Simulation summary

r²SCAN run on YPdGa in Pnma finished: net transport spin polarization along the majority-spin direction = 0.00 %, smallest principal plasma frequency = 3.08 eV, maximum directional plasma frequency ωp,max = 4.12 eV, resistivity–MFP product = 16.0 10⁻¹⁶ Ω m², ρ × λ (best axis) = 13.4 10⁻¹⁶ Ω m², resistivity times electron mean free path along the axis where the product is largest = 25.0 10⁻¹⁶ Ω m²
r2SCAN+rVV10 run on BaBiO3 in Pm-3m finished: net transport spin polarization along the majority-spin direction = 0.00 %, square root of the Fermi-surface average of v_F² = 8.18 10⁵ m/s, smallest principal plasma frequency = 4.09 eV, resistivity–MFP product = 26.0 10⁻¹⁶ Ω m², ρ × λ (best axis) = 26.0 10⁻¹⁶ Ω m², resistivity times electron mean free path along the axis where the product is largest = 26.0 10⁻¹⁶ Ω m²